DFT (PBEsol) gives orthorhombic Cr3GaB4 (#47) a conventional cell volume of 68.75 Å³ and a number of atoms in the cell of 8.

rVV10 gives monoclinic NiCuS4 (#15) a cell volume (24 atoms) of 438.6 Å³.

r2SCAN+rVV10 gives Mg5CBi2 (C2/m) a cell volume V (32 atoms) of 763.8 Å³.

r2SCAN+rVV10 predicts that MgCN2 (C2/m) has a cell volume V of 1374 Å³ and a number of atoms in the cell of 120.

DFT (PBEsol) predicts that trigonal SbAlB2P4 (#156) has a volume of the conventional unit cell (Z = 1) of 131.5 Å³ and a volume per atom of 16.44 Å³.

HSE06 hybrid DFT predicts that monoclinic ordered Hg0.25Cd0.5Zn0.25Sb (#7) has a unit cell volume (16 atoms) of 452.8 Å³.

MACE-MPA-0+D3(BJ) (machine-learned potential) gives trigonal Ga3Al3TeSe2S3 (#157) a unit cell volume (Z = 1) of 293.2 Å³.

DFT (PBEsol) gives TaIrCo2 (P4/mmm) a unit cell volume (Z = 1) of 50.93 Å³.

r2SCAN+U gives Li2V3O7 (R3) a unit cell volume (hexagonal axes, 36 atoms) of 361.8 Å³ and a volume per atom of 10.05 Å³.

DFT (PBE) predicts that rhombohedral Cr5Ga2B3 (#166) has a volume of the unit cell (hexagonal axes) of 330.0 Å³, a number of atoms in the cell of 30 and a volume per atom of 11.00 Å³.

DFT-LDA gives orthorhombic LiCuAl (#62) a unit cell volume of 151.4 Å³ and a number of formula units Z of 4.

DFT (PBEsol) predicts that trigonal La4Au2Ag3 (#164) has a unit cell volume of 221.2 Å³, a number of formula units Z of 1 and a volume per atom of 24.57 Å³.

PET-OMat-S (machine-learned potential) predicts that monoclinic Sc2In2AlBN6 (#8) has a unit-cell volume (48 atoms) of 594.2 Å³.

DFT (PBE) gives cubic perovskite SrZrO3 a unit cell volume (5 atoms) of 72.29 Å³.

PET-OMAD-S (machine-learned potential) predicts that orthorhombic Y2Se2Te (#71) has a cell volume V of 307.1 Å³ and a number of atoms in the cell of 10.

r2SCAN meta-GGA gives Ti3TlN (Pm-3m) a volume of the conventional unit cell of 74.45 Å³ and a number of atoms in the cell of 5.